Simulation summary

With PBEsol, we obtain for SrRu2GeP (No. 107) a density of states within about 0.4 eV of the Fermi level of 0.462 states/eV per atom, a shear modulus (Hill average) of 68.85 GPa, a Young's modulus (Hill average) of 166.6 GPa, an elastic constant C11 of 226.5 GPa, an elastic constant C12 of 89.10 GPa and an elastic constant C13 of 53.98 GPa.
Calculations on scandium monotelluride (No. 194) with HISS yield a density of states within about 0.4 eV of the Fermi level of 0.483 states/eV per atom.